Simulation summary

- Fe5Al6 (Immm): PBEsol+DMFT electronic heat capacity coefficient γ 92.17 mJ/(mol K²)
- CrB-type CoY: PBEsol+DMFT electronic heat capacity coefficient γ 6.360 mJ/(mol K²)
- tetragonal InZnAu$_{14}$ (P4/mmm): r²SCAN energy above hull 11 meV/atom, cohesive energy 3.30 eV/atom, states at Fermi level 0.30 per eV per atom, unenhanced Sommerfeld coefficient 11.5 mJ/(mol K²), density 17.39 g/cm³, formation energy with spin-orbit coupling -0.064 eV/atom
- hexagonal Ru$_{19}$Gd$_5$P$_{12}$ (P-62m): r²SCAN energy above hull 0.0 meV/atom, cohesive energy 5.93 eV/atom, states at Fermi level 0.43 per eV per atom, unenhanced Sommerfeld coefficient 36.7 mJ/(mol K²), density 9.54 g/cm³
- monoclinic In$_2$Au$_3$Ag$_6$ (C2/m): r²SCAN energy above hull 21 meV/atom, cohesive energy 3.04 eV/atom, states at Fermi level 0.27 per eV per atom, unenhanced Sommerfeld coefficient 7.0 mJ/(mol K²), density 12.27 g/cm³, formation energy with spin-orbit coupling -0.107 eV/atom
- cubic RuBiO$_3$ (Pm-3m): PBEsol+DMFT electronic heat capacity coefficient γ 16.915 mJ/(mol K²)
- amorphous Al60Hf31Ta9 oxide: r2SCAN+rVV10 (remark: a learned potential made the glass) vibrational entropy at 300 K 1.96 k_B per atom, zero-point energy 81.0 meV/atom
- trigonal RhAgLiF$_6$ (P-31c): r²SCAN energy above hull 0.0 meV/atom, cohesive energy 3.68 eV/atom, states at Fermi level 0.38 per eV per atom, unenhanced Sommerfeld coefficient 8.01 mJ/(mol K²), density 4.85 g/cm³
- cristobalite-type BPO4 (I-4): r²SCAN isochoric heat capacity (50 K) 6.0 J/(mol K), isochoric heat capacity (100 K) 21.0 J/(mol K), isochoric heat capacity (200 K) 52.2 J/(mol K), isochoric heat capacity (298 K) 76.8 J/(mol K), isochoric heat capacity (600 K) 119.4 J/(mol K), isochoric heat capacity (1000 K) 136.8 J/(mol K)
- tetragonal Ba$_4$NTe$_2$ (I4/mmm): r2SCAN+rVV10 energy above hull 89 meV/atom, cohesive energy 4.08 eV/atom, states at Fermi level 0.49 per eV per atom, unenhanced Sommerfeld coefficient 8.12 mJ/(mol K²), density 5.34 g/cm³, formation energy with spin-orbit coupling -1.403 eV/atom
- orthorhombic Au$_3$Ag$_3$Pt$_2$ (Immm): r²SCAN energy above hull 35 meV/atom, cohesive energy 3.82 eV/atom, states at Fermi level 0.37 per eV per atom, unenhanced Sommerfeld coefficient 6.96 mJ/(mol K²), density 16.18 g/cm³, formation energy with spin-orbit coupling -0.028 eV/atom
- Sr2CoCuP2 (P-6m2): r²SCAN energy above hull 84 meV/atom, cohesive energy 4.00 eV/atom, states at Fermi level 0.05 per eV per atom, unenhanced Sommerfeld coefficient 0.72 mJ/(mol K²), density 4.79 g/cm³
- tetragonal RhCoFe (I4mm): r²SCAN energy above hull 8 meV/atom, cohesive energy 5.10 eV/atom, states at Fermi level 0.52 per eV per atom, unenhanced Sommerfeld coefficient 3.66 mJ/(mol K²), density 9.64 g/cm³
- orthorhombic MnBa$_2$Se$_3$ (Pnma): r2SCAN+rVV10 isochoric heat capacity (50 K) 69.0 J/(mol K), isochoric heat capacity (100 K) 116.4 J/(mol K), isochoric heat capacity (200 K) 139.8 J/(mol K), isochoric heat capacity (298 K) 145.2 J/(mol K), isochoric heat capacity (600 K) 148.2 J/(mol K), isochoric heat capacity (1000 K) 149.4 J/(mol K)
- orthorhombic ZnCuMn$_4$N$_2$ (Amm2): r²SCAN energy above hull 71 meV/atom, cohesive energy 3.82 eV/atom, states at Fermi level 0.27 per eV per atom, unenhanced Sommerfeld coefficient 5.12 mJ/(mol K²), density 6.76 g/cm³
- tetragonal In$_2$PtRh (P4/mmm): r²SCAN energy above hull 75 meV/atom, cohesive energy 4.47 eV/atom, states at Fermi level 0.34 per eV per atom, unenhanced Sommerfeld coefficient 3.20 mJ/(mol K²), density 12.86 g/cm³, formation energy with spin-orbit coupling -0.476 eV/atom